DFT results

Within r2SCAN meta-GGA, silver hydrogen phosphate (P3$_{1}$12, #151) is found to have a cell volume V of 298.3 Å³ and a number of atoms in the cell of 24.
Sc3AlIn2N6 (P31m) was studied in PET-OMat-S (machine-learned potential), where its cell volume V (12 atoms) equals 170.9 Å³ and its volume per atom equals 14.24 Å³.
BaHf5Sn3 (I4/mmm) was studied in r2SCAN meta-GGA, where its cell volume V (36 atoms) equals 970.2 Å³.
La$_{4}$TiPS$_{2}$ (P2/m, #10) was studied in GGA-PBEsol, where its cell volume V equals 210.6 Å³, its number of formula units Z equals 1 and its volume per atom equals 26.33 Å³.
In$_{4}$GaTe$_{5}$ (Immm, #71) was studied in MACE-MPA-0 (machine-learned potential), where its cell volume V equals 601.6 Å³ and its number of formula units Z equals 2.
NpNi$_{2}$Si$_{2}$ (I4/mmm, #139) was studied in DFT-LDA, where its cell volume V (Z = 2) equals 140.2 Å³.
Within GGA-PBEsol, TiPdAl (P6$_{3}$/mmc, #194) is found to have a cell volume V (Z = 2) of 89.56 Å³.
LiScS$_{2}$ (R$\bar{3}$m, #166) was studied in r2SCAN+rVV10, where its cell volume V (hexagonal axes, Z = 3) equals 212.3 Å³.
Within r2SCAN meta-GGA, NaClF (I4/mmm, #139) is found to have a cell volume V (Z = 4) of 203.4 Å³.
Within r2SCAN+rVV10, Sc3Be2Si2As (P-6m2) is found to have a cell volume V (8 atoms) of 131.4 Å³.
Y$_{5}$GaTe$_{4}$ (R$\bar{3}$m, #166) was studied in r2SCAN+rVV10, where its cell volume V (hexagonal axes) equals 858.6 Å³ and its number of atoms in the cell equals 30.
Within GGA-PBE, YTe (F-43m) is found to have a cell volume V of 323.6 Å³, a number of formula units Z of 4 and a volume per atom of 40.44 Å³.
Within DFT-LDA, Au$_{2}$AgSi (R$\bar{3}$m, #166) is found to have a cell volume V (hexagonal axes, Z = 3) of 193.1 Å³ and a volume per atom of 16.09 Å³.
Mo$_{2}$AuC (R$\bar{3}$m, #166) was studied in GGA-PBEsol, where its cell volume V (hexagonal axes, 12 atoms) equals 164.0 Å³ and its volume per atom equals 13.67 Å³.
Co$_{2}$(CO$_{3}$)(OH)$_{2}$ (P2$_{1}$/c, #14) was studied in r2SCAN+U, where its cell volume V (Z = 4) equals 355.2 Å³.
Sc$_{2}$NiAl (P4/mmm, #123) was studied in GGA-PBEsol, where its cell volume V equals 68.35 Å³ and its number of formula units Z equals 1.
Within DFT-LDA, Mg$_{2}$HfTiO$_{6}$ (Fm$\bar{3}$m, #225) is found to have a cell volume V of 472.4 Å³, a number of formula units Z of 4 and a volume per atom of 11.81 Å³.
PtGa$_{4}$ (Fmmm, #69) was studied in DFT-LDA (remark: doubtful: it relaxed to a cell whose proportions differ from the given one's by over 8%), where its cell volume V (20 atoms) equals 349.3 Å³.
Within r2SCAN meta-GGA, CaAg$_{2}$O$_{2}$ (I4$_{1}$/amd, #141) is found to have a cell volume V (20 atoms) of 306.9 Å³.
Within PBE+D3(BJ), zirconium nitride iodide (R$\bar{3}$m, #166) is found to have a cell volume V (hexagonal axes, Z = 6) of 371.4 Å³.
Within vdW-DF-cx, TaS2 (R-3m) is found to have a cell volume V (hexagonal axes, 9 atoms) of 171.3 Å³ and a volume per atom of 19.03 Å³.
Within GGA-PBE, YMnNi (Pnma, #62) is found to have a cell volume V (12 atoms) of 214.9 Å³.
SrBi$_{2}$O$_{4}$ (I4/mmm, #139) was studied in HSE06 hybrid DFT, where its cell volume V equals 261.7 Å³ and its number of atoms in the cell equals 14.
Within r2SCAN+rVV10, Pt$_{2}$CrO$_{7}$ (P$\bar{1}$, #2) is found to have a cell volume V (160 atoms) of 1714 Å³ and a volume per atom of 10.71 Å³.
Within MACE-MPA-0 (machine-learned potential), Ta$_{3}$Ir$_{5}$ (Amm2, #38) is found to have a cell volume V of 248.0 Å³, a number of formula units Z of 2 and a volume per atom of 15.50 Å³.
Within r2SCAN meta-GGA, C15 LaMg$_{2}$ (Fd$\bar{3}$m, #227) is found to have a cell volume V (24 atoms) of 679.4 Å³ and a volume per atom of 28.31 Å³.
BaBiS$_{2}$F (P4/nmm, #129) was studied in r2SCAN+rVV10, where its cell volume V (10 atoms) equals 244.5 Å³ and its volume per atom equals 24.45 Å³.
HfW$_{17}$Se$_{36}$ (P$\bar{6}$m2, #187) was studied in r2SCAN+rVV10, where its cell volume V equals 1124 Å³ and its number of formula units Z equals 1.
Within r2SCAN meta-GGA, Ni2AuSn (P4/mmm) is found to have a cell volume V (4 atoms) of 57.81 Å³.
3R-molybdenum diselenide was studied in GFN1-xTB (tight binding) (remark: doubtful: it relaxed to a cell whose proportions differ from the given one's by over 8%), where its cell volume V (hexagonal axes, Z = 3) equals 181.6 Å³.
Nb$_{6}$AuIn (Pmna, #53) was studied in r2SCAN meta-GGA, where its cell volume V (16 atoms) equals 291.2 Å³.
BeGeAs2 (I-42d) was studied in HSEsol, where its cell volume V (16 atoms) equals 309.0 Å³ and its volume per atom equals 19.31 Å³.